Calculated properties

Ti2PtAgAl2 (space group P-6m2) by PBEsol+SOC -> DOS near E_F (about ±0.2 eV) 0.823 states/eV per atom
YLaRbKTe4 (space group P2/m), under biaxial strain of +0.8% in the (001) plane by DFT-HSE06 -> wavenumber of the lowest-lying optical phonon at the Brillouin zone centre (negative if imaginary) 47.28 1/cm
brownmillerite AlFeCa2O5 by DFT-r2SCAN -> incompressibility 142 GPa
ZnHgS2 (space group P-4m2), zinc vacancy, under the most favorable growth conditions for the defect by r2SCAN with HSE06 band edges (remark: further charges may be stable) -> ΔH_f (E_F = E_VBM + E_g/2) 1.56 eV
In3AsS3 (space group Cm), electrons as charge carriers by r2SCAN + SOC (remark: The undoped crystal's own electrons and holes change the coefficient by 10 μV/K or more up to 10¹⁸ per cm³ at 900 K, and the second set's often at heavier doping and lower temperature too. Those values hang on the gap, and on giving electrons and holes the same relaxation time. r2SCAN usually makes a gap too narrow. HSE06 gives these bands a gap of 1.25 eV) -> S at carrier concentration 1e+18 cm⁻³ and T = 300 K -253 μV/K, S at carrier concentration 1e+19 cm⁻³ and T = 300 K -95 μV/K, S at carrier concentration 1e+20 cm⁻³ and T = 300 K -27 μV/K
Ce3Tl4S8 (space group R-3m) by r2SCAN+rVV10 -> DOS effective mass m_d* of the conduction band 36 m_0, effective density of states at the conduction band edge at room temperature 5.4e+21 cm^-3, gap to the next-higher conduction band 0.00 eV, effective hole mass 1.4 m_0, density-of-states mass m_d* for holes 4.3 m_0, valence band effective density of states N_v at room temperature 2.2e+20 cm^-3
Os2Pm3O10 (space group C2/m) by DFT-r2SCAN -> net moment of the non-4f electrons 0.00 μB per formula unit
Na2PtRh2O6 (space group C2/m) by DFT-r2SCAN -> theoretical minimum direct band gap with spin-orbit coupling 1.77 eV
AgLiSc2Te4 (space group Ima2) by DFT-r2SCAN -> V/N 26.9 Å3/atom
Al2Ru3Si3 (space group P-1), dysprosium substituting for ruthenium, 2i position, fractional coordinates 0.04, 0.29, 0.42 by r2SCAN with HSE06 band edges -> number of unpaired electrons outside 4f shells in charge state +1 0.00, number of unpaired electrons outside 4f shells in charge state 0 1, number of unpaired electrons outside 4f shells in charge state -1 0.00
CaMgSe2 (space group R-3m), Ca on Mg's site, in the growth that favours it most by r2SCAN with HSE06 band edges -> formation energy at the VBM for charge state 0 0.14 eV
corundum-type Ti2O3 by DFT-PBEsol -> elastic stiffness constant C33 331 GPa, elastic stiffness constant C44 95.8 GPa, elastic stiffness constant C66 86.1 GPa
amorphous Si27As20Te53 by r2SCAN+rVV10 (remark: a learned potential made the glass; this method failed its lab check; its conductivities tend to be low) -> Allen–Feldman κ at 600 K 0.118 W/mK
Ag3K2CsSb2 (space group R-3m) by DFT-r2SCAN -> wavenumber of the lowest-lying optical phonon at the Brillouin zone centre (negative if imaginary) 48.62 1/cm, mean clamped-ion dielectric constant 7.417, isotropically averaged refractive index n(λ → ∞) 2.724
PtNiCoFe (space group Pmmm) by DFT-r2SCAN -> elastic stiffness constant C11 288 GPa, elastic stiffness constant C12 193 GPa, elastic stiffness constant C13 163 GPa, elastic stiffness constant C22 262 GPa, elastic stiffness constant C23 158 GPa, elastic stiffness constant C33 337 GPa
Ag2SeF6 (space group C2/m) by r2SCAN shifted to the HSE06 gap -> refractive index n_b at 589 nm 1.86, refractive index at 589 nm for light polarized at 13° to a 1.86, n(589 nm) at 11° from c 1.90
BeHg4Se5 (space group I-4), antisite mercury on the selenium sublattice, on the 8g position, fractional coordinates 0.08, 0.82, 0.79 by r2SCAN+rVV10 with HSE06 band edges -> (+2/+1) double donor level above the valence band 0.61 eV, (+2/+1) double donor level below the conduction band 0.01 eV, (+1/0) donor level above the valence band 0.62 eV, (+1/0) donor level below the conduction band 0.00 eV
Ti3Fe2Zn (space group P4/mmm), at 2.5 GPa by SevenNet-l3i5 (machine-learned potential) -> wavenumber of the lowest-lying optical phonon at the Brillouin zone centre (negative if imaginary) 95.97 1/cm
ThNaKF6 (space group P-3) by DFT-r2SCAN -> phonon free energy at 50 K 41 meV/atom, phonon free energy at 100 K 38 meV/atom, phonon free energy at 200 K 24 meV/atom, phonon free energy at 298 K -1 meV/atom, phonon free energy at 600 K -117 meV/atom, phonon free energy at 1000 K -329 meV/atom
TaMgBiO5 (space group P21/c) by DFT-r2SCAN -> effective mass of conduction electrons along a direction inclined 2° to the reciprocal lattice vector a* 0.93 m_0, b-axis electron effective mass 1.4 m_0, electron effective mass along a direction 2° from [001] 5.0 m_0
Cu3TaSe4(110) (P-43m)/LaAlO3(10-14) (R-3c) interface by r2SCAN+rVV10 with HSE06 band edges -> VBO (Cu3TaSe4 − LaAlO3) 2.02 eV, CBO (Cu3TaSe4 − LaAlO3) -0.83 eV
Y2ZnSi2 (space group Immm) by r2SCAN+D3(BJ)-ATM -> V/N 20.0 Å3/atom
AuSb (space group Cmcm) by DFT (LDA) -> V/N 23.7 Å3/atom
Ti4Hf3Li5Te14 (space group P-3m1), double counting: fixed, bands: r2scan, kelvin: 600 by r2SCAN+DMFT at 600 K with a fixed double counting, paramagnetic -> E_g (DMFT, paramagnetic) 0.0 eV, largest dynamically screened local magnetic moment along a single axis in the paramagnetic phase (DMFT) 0.74 Bohr magnetons, largest instantaneous local magnetic moment along one axis from DMFT 1.66 Bohr magnetons
CaMg2Se3 (space group Immm) by DFT-r2SCAN -> heat capacity per unit mass at constant volume and 298 K 0.436 J/(g K)
Ag3Ni5 (space group Cmmm) by DFT-r2SCAN -> fractional change in magnetic moment per fractional change in volume 1.11, bulk modulus 160 GPa
fcc Tm by DFT-r2SCAN -> elastic stiffness constant C11 58.4 GPa, elastic stiffness constant C12 32.3 GPa, elastic stiffness constant C44 30.1 GPa
GaHg2CuTe4 (space group I-4) by r2SCAN+rVV10 -> magnitude of the Ga quadrupole coupling constant 2.17 MHz, highest pure quadrupole resonance frequency of gallium 1.09 MHz, electric field gradient (EFG) V_zz at tellurium nuclei -17.3 ×10²¹ V/m², (V_xx − V_yy)/V_zz at the Te site 0.97
CrGa16Sr7Te16Se16 (space group P2) by HSEsol -> V/N 29.4 Å3/atom
Cu6YO8Br (space group Fm-3m) by DFT-r2SCAN -> real part of the dielectric constant at a wavelength of 633 nm 3.2, imaginary part of the dielectric function at 633 nm 6.2
2H-NbSe2, applied [1-100]–[0001] shear of +1.5% by HSE06+D3(BJ) -> wavenumber of the lowest-lying optical phonon at the Brillouin zone centre (negative if imaginary) 22.83 1/cm
AgZnGaSe3 (space group I-42d), (110) surface, slab: large by the study of adsorption in HSE06 (starting from r2SCAN's structures) -> E_ads of CO (HSE06) -0.19 eV